According to r²SCAN+rVV10, tetragonal Ta2Te in No. 129 has a N(EF) of 0.82 per eV per atom. At the r²SCAN+U shifted to the HSE06 gap level, triclinic CoMoO3(SeO3)·H2O in No. 2 shows a static index of refraction (electronic only) of 2.08, an ε_inf of 4.31, an index of refraction n for 589 nm light of 2.16, a long-wavelength refractive-index anisotropy of 0.232, an optical birefringence at 589 nm of 0.264 and an Abbe value of 16.